D03-ordered Fe3Al / r2SCAN+SOC / density of electronic states g(E) within roughly 0.4 eV on either side of the Fermi level: 0.771 states/eV per atom / maximum atom-resolved spin moment: 2.597 Bohr magnetons / largest orbital moment magnitude on any atom: 0.076 Bohr magnetons [observed: ordered moment 1.46 μB (D03, for Fe, 298 K, A site, neutron diffraction)]
Ag2CdGeTe3Se [Cm], electrons / HSE06+SOC / maximum power factor per unit relaxation time (PF/τ) for Seebeck magnitudes ≥ 100 μV/K at 300 K: 1.1 ×10¹⁰ W/(m K² s) / maximum power factor per unit relaxation time (PF/τ) for Seebeck magnitudes ≥ 100 μV/K at 600 K: 9.2 ×10¹⁰ W/(m K² s)
Ni2GaZn [P63/mmc] / MACE-MPA-0 (machine-learned potential) / minimum optical phonon frequency ω_min at the Γ point (imaginary modes negative): 67.28 1/cm
Ca2CrO3I [P4/nmm] / rVV10 / minimum optical phonon frequency ω_min at the Γ point (imaginary modes negative): -61.27 1/cm